First-principles data

1. Ba3Lu2S6 [I4/mmm]: r²SCAN-L unit-cell volume 640.1 Å³, number of atoms in the cell 22